Crystal	Symmetry	Functional	Static refractive index n(0)	High-frequency relative permittivity	Index of refraction at 589 nm	Zero-frequency electronic birefringence Δn(0)	Birefringence at 589 nm	Direct-transition absorption onset at α = 1 × 10⁴ cm⁻¹ [eV]
Sr$_{5}$As$_{4}$	#64	r2SCAN+rVV10 shifted to the HSE06 gap	2.82	7.96	3.16	0.044	0.146	1.48